Simulation summary

HSE06 run on In3GaO6 [R3, #146] finished: cell volume V (hexagonal axes) = 355.2 Å³, number of formula units Z = 3
r²SCAN+rVV10 run on AgBeP [P4/nmm] finished: volume of the unit cell = 86.76 Å³, number of atoms in the cell = 6
PBEsol run on LaCO3F [P-62m, #189] finished: conventional cell volume (Z = 3) = 219.9 Å³
LDA run on CaLaS2 [P4/mmm] finished: volume of the conventional unit cell = 92.14 Å³, number of formula units Z = 1
r²SCAN+rVV10 run on Mn8Ge [Fmmm, #69] finished: unit cell volume (Z = 4) = 497.9 Å³
r2SCAN run on Li4BaNi [P4/nbm, #125] finished: unit cell volume = 291.2 Å³, number of formula units Z = 2, volume per atom = 24.27 Å³
r2SCAN run on FeRh5Pd2 [I4/mmm, #139] finished: unit cell volume (16 atoms) = 222.7 Å³, volume per atom = 13.92 Å³
r2SCAN run on GaAlS3 [C2/m, #12] finished: volume of the unit cell (20 atoms) = 378.1 Å³, volume per atom = 18.91 Å³
r2SCAN run on Cu3Sn [P6_3/mmc, #194] finished: unit-cell volume (8 atoms) = 112.7 Å³
PBE run on ordered Al0.75In0.25P0.5As0.25Sb0.25 [Pmm2, #25] finished: unit cell volume = 200.1 Å³, number of atoms in the cell = 8
revPBE0 run on MgCdSn2P2As2 [P1, #1] finished: volume of the conventional unit cell = 214.6 Å³, number of formula units Z = 1
r2SCAN run on TiRuO3 [R-3, #148] finished: cell volume (hexagonal axes, Z = 6) = 311.6 Å³
r2SCAN run on LaCoGe [P213] finished: cell volume V (12 atoms) = 247.6 Å³, volume per atom = 20.63 Å³
SevenNet-l3i5 (machine-learned potential) run on Cs2TaNbO6 [P4/mmm] finished: volume of the unit cell = 143.7 Å³, number of formula units Z = 1, volume per atom = 14.37 Å³
PBEsol run on AuAg12In3 [Pmmm, #47] finished: conventional cell volume (Z = 1) = 279.5 Å³
r²SCAN+rVV10 run on α-Ti(HAsO4)2·H2O finished: conventional cell volume = 669.4 Å³, number of atoms in the cell = 64, volume per atom = 10.46 Å³
PBE0 run on BiAsO3 [R3c] finished: cell volume (hexagonal axes) = 584.1 Å³, number of formula units Z = 6, volume per atom = 19.47 Å³
PET-OMAD-S (machine-learned potential) run on Zr2CN4 [P-3m1, #164] finished: volume of the conventional unit cell = 86.32 Å³, number of formula units Z = 1
WC run on SrMoF6 [Fm-3m, #225] finished: conventional cell volume (32 atoms) = 660.2 Å³
r2SCAN run on GeV5O12 [Cmmm, #65] finished: cell volume V (Z = 2) = 349.6 Å³
rigid-ion Morse (force field) run on BaCu2O2 [I4_1/amd, #141] (remark: doubtful: it relaxed to a cell whose proportions differ from the given one's by over 8%) finished: conventional cell volume (Z = 4) = 320.9 Å³, volume per atom = 16.05 Å³
rev-vdW-DF2 run on LaAg2Al2 [I4/mmm] finished: conventional cell volume (Z = 2) = 217.1 Å³
PET-OMAD-S (machine-learned potential) run on PdCuS2 [Pmna, #53] finished: volume of the conventional unit cell (Z = 2) = 142.0 Å³
r2SCAN run on In3Ta3O6(BO3)2 [P-62m, #189] finished: cell volume = 267.2 Å³, number of atoms in the cell = 20
HSE06+D3 run on Ca2CdAs2 [Cmc2_1, #36] finished: cell volume V = 475.2 Å³, number of atoms in the cell = 20, volume per atom = 23.76 Å³
MACE-MPA-0 (machine-learned potential) run on MnNiTe2 [P-3m1, #164] finished: conventional cell volume = 83.21 Å³, number of atoms in the cell = 4
vdW-DF-C09 run on C15 HfNi2 finished: unit-cell volume = 316.8 Å³, number of atoms in the cell = 24, volume per atom = 13.20 Å³
PBE run on Ag4CuPdIn2 [Pmm2] finished: volume of the unit cell = 141.9 Å³, number of atoms in the cell = 8
PET-OMAD-S (machine-learned potential) run on Ge3SiO8 [C2/m] finished: unit cell volume = 216.2 Å³, number of formula units Z = 2
r2SCAN run on TiNb [Fd-3m, #227] finished: conventional cell volume = 280.8 Å³, number of formula units Z = 8
r2SCAN run on Sn2SiC [R3m, #160] finished: volume of the conventional unit cell (hexagonal axes) = 472.8 Å³, number of atoms in the cell = 24, volume per atom = 19.70 Å³
r2SCAN run on Hf3IrSi3 [C2/m, #12] finished: unit-cell volume (28 atoms) = 465.1 Å³, volume per atom = 16.61 Å³